Calculated properties

compound  space group  theory  result
monoclinic Zn$_{2}$Mn$_{3}$O$_{8}$  #12  DFT (PBE)  unit cell volume 273.3 Å³; number of formula units Z 2; volume per atom 10.51 Å³
cubic PtLiAgSb  #216  vdW-DF3-opt2  unit cell volume 275.1 Å³; number of atoms in the cell 16
tetragonal NbSiP  #129  DFT (r2SCAN)  cell volume (6 atoms) 91.14 Å³
orthorhombic CrC$_{6}$O$_{6}$  #62  vdW-DF3-opt2  unit cell volume (Z = 4) 759.7 Å³; volume per atom 14.61 Å³
tetragonal Y$_{2}$GeMoO$_{8}$  #82  r2SCAN+D3(BJ)  unit cell volume 283.7 Å³; number of atoms in the cell 24; volume per atom 11.82 Å³
D019 WIr$_{3}$  -  DFT (r2SCAN)  volume of the conventional unit cell 116.2 Å³; number of atoms in the cell 8; volume per atom 14.53 Å³
hexagonal Ga$_{4}$SbAs$_{3}$  #186  DFT (r2SCAN)  volume of the unit cell 387.2 Å³; number of formula units Z 2
trigonal SnGeSi$_{4}$  #156  DFT (r2SCAN)  cell volume V (Z = 1) 136.8 Å³